First-principles data

r2SCAN+rVV10 gives BiBr₅CuK (space group C2/c) a main component Vzz of the EFG tensor at K of 1.85 ×10²¹ V/m², an EFG asymmetry (K) of 0.34, an unsigned quadrupole coupling constant (QCC) of K of 2.70 MHz, a highest NQR transition frequency for K of 1.37 MHz, a main component Vzz of the EFG tensor at Bi of 17.3 ×10²¹ V/m² and an EFG asymmetry (Bi) of 0.19.
r2SCAN+rVV10 predicts that In₂Se₄Zn (space group P4̄2m) (temp. 600 K) has an upper cut-off frequency enclosing 50% of the integrated spectral thermal conductivity κ(ω) for 100 nm grains of 43 1/cm and an upper cut-off frequency enclosing 90% of the integrated spectral thermal conductivity κ(ω) for 100 nm grains of 80 1/cm.
r2SCAN+rVV10 gives Pu₂Te₆TiTl₃ (space group C2/m) an abs(m_spin) on Pu (SOC) of 4.78 Bohr magnetons, an abs(m_spin) on Ti (SOC) of 0.97 Bohr magnetons and a total ms (with SOC) of 10.72 μB per formula unit.
HSE06 hybrid DFT predicts that Au₂Ga₃Zn (space group P4̄m2) (remark: doubtful: it includes the strain energy of another functional's geometry) has a total energy with respect to the Pn3̄m-ordered phase of 1.908 meV per atom.
r2SCAN meta-GGA gives V2Mn (space group I4/mmm) (-1.5% biaxial strain in the (110) plane) a relative change in the (110) interplanar spacing of 1.381 %.
r2SCAN meta-GGA predicts that BaNi₂Sb₂ (space group C2/m) has an elastic tensor component C11 of 62.1 GPa, an elastic tensor component C12 of 28.9 GPa, an elastic tensor component C13 of 31.4 GPa, an elastic tensor component C22 of 132 GPa, an elastic tensor component C23 of 60.5 GPa and an elastic tensor component C33 of 95.7 GPa.
HSE06 hybrid DFT predicts that the (101) facet of olivine-type GeHoNaO₄ (outermost layer a half-occupied layer of Na, subsurface 3 O, from the bulk band edges) (remark: 4f levels left out) has a VBM depth below vacuum of 6.3 eV.
r2SCAN+rVV10 gives Rb3SiTe3 (space group C2/m) an occupied Te 5p band centre relative to the VBM of -1.25 eV.
r2SCAN+rVV10 gives MgSb₂ (space group Immm) an optical reflectivity R at 450 nm of 65 %, an optical reflectivity R at 550 nm of 63 %, an optical reflectivity R at 633 nm of 64 % and an optical reflectivity R at 650 nm of 64 %.
AFQMC on cohesion (with the RPA's size correction) gives Cs₂HgS₂ (space group I4/mmm) a cohesive energy from auxiliary-field quantum Monte Carlo of 2.63 eV/atom and a proportion of the cohesion energy arising from correlation effects of 42 %.
r2SCAN meta-GGA predicts that Au₃Sb₄Y₃ (space group I4̄3d) has an Eg (r2SCAN, no SOC) of 0.79 eV.
r2SCAN meta-GGA predicts that Ca2Al2Sn2O9 (space group Pbcn) has a VB1–VB2 splitting of 0.00 eV.
rSCAN predicts that MoTiS2Te2 (space group P-6m2) (remark: doubtful: the smearing may have much effect on the result) has a magnetization M of 0.0 Bohr magnetons per atom.
HSE06 hybrid DFT predicts that F on O's site in C15H10Cl2O (space group P-1) has an ε(0/+1) − Ev of 1.13 eV and an Ec − ε(0/+1) of 1.83 eV.
r2SCAN+rVV10 gives Ag₂BaInTe₄ (space group I4̄2m) a plasma energy of 2.13 eV, a √⟨v_F²⟩ of 3.39 ×10⁵ m/s, an electrical resistivity times electron MFP of 43.6 ×10⁻¹⁶ Ω m², a minimum plasma frequency of 1.03 eV, a largest principal plasma frequency of 2.51 eV and a ρλ along the most favorable axis of 32.6 ×10⁻¹⁶ Ω m².
DFT (PBEsol) gives the (112̄0) facet of MgPb₂S₅Sn₂ (space group R3m) (d_slab = 4.0 Å) a calculated direct band gap of 1.966 eV.
r2SCAN+rVV10 shifted to the HSE06 gap gives Mg₄MnSe₅ (space group I4̄) a direct-transition absorption onset at α = 1 × 10⁴ cm⁻¹ of 3.43 eV, a calculated E_onset − Eg of 0.08 eV, a direct-transition absorption onset at α = 10 × 10⁴ cm⁻¹ of 4.57 eV, a direct contribution to the absorption coefficient at 589 nm of 0.00 per μm and a limiting efficiency of a 0.5-micrometre-thick solar cell based on the direct absorption spectrum of 1.6 %.
HSEsol predicts that F₄Tl₂Zn (space group I4/mmm) has a lowest ω_opt(Γ) (< 0 if imaginary) of 32.19 1/cm.
Experiment gives NbS2 (R3m) a density of 4.4 g/cm³ (rhombohedral, 298 K). r2SCAN+rVV10 predicts that 3R-NbS₂ has a hull distance of 0.0 meV per atom and a ρ of 4.40 g/cm^3.
r2SCAN meta-GGA gives B₂O₆ScY (space group R3̄) a hull distance of 11 meV per atom, an energy of cohesion of 7.07 eV/atom and a ρ of 3.83 g/cm^3.
r2SCAN meta-GGA gives CoIn₈Mg₂ (space group P4/mmm) a plasma energy of 4.65 eV, a √⟨v_F²⟩ of 7.16 ×10⁵ m/s, an electrical resistivity times electron MFP of 17.6 ×10⁻¹⁶ Ω m², a minimum plasma frequency of 3.52 eV, a largest principal plasma frequency of 5.12 eV and a ρλ along the most favorable axis of 15.1 ×10⁻¹⁶ Ω m².
r2SCAN meta-GGA gives In₂LiRh (space group Fm3̄m) a bulk modulus K of 104 GPa.
r2SCAN meta-GGA gives CuGeLa₂N (space group P2₁/m) a small-sphere absorption in water over the 400–700 nm range of 15 μm²/μm³ and a small-sphere absorption in water over the 700–1350 nm range of 7.6 μm²/μm³.
r2SCAN shifted to the HSE06 gap gives EuO₆SbSr₂ (space group R3̄) a direct-transition absorption onset at α = 1 × 10⁴ cm⁻¹ of 3.86 eV, a calculated E_onset − Eg of 0.22 eV, a direct-transition absorption onset at α = 10 × 10⁴ cm⁻¹ of 4.07 eV, a direct contribution to the absorption coefficient at 589 nm of 0.00 per μm and a limiting efficiency of a 0.5-micrometre-thick solar cell based on the direct absorption spectrum of 0.2 %.